| Formula | Symmetry | Method | Tc (isotropic Migdal–Eliashberg) [K] |
|---|---|---|---|
| tetragonal Ru2CaAs2 | I4/mmm | isotropic Eliashberg theory in PBEsol | 0.0 |